Calculated properties

formula, symmetry, system, method, calculated bandgap energy [eV]
Zn6IrPt, P4/mmm, -, DFT-LDA, 0.0
Mg2SnSiN4, I-42m, [100] axis strained uniaxially by -3%, HSE06 hybrid DFT, 2.7
TaIr2Al5, I4/mmm, lattice parameters set to TaCo2Al5 values, HSE06 hybrid DFT, 0.0
GaP0.622Sb0.378, F-43m, randomly substituted solid solution, HSE06 hybrid DFT, 1.5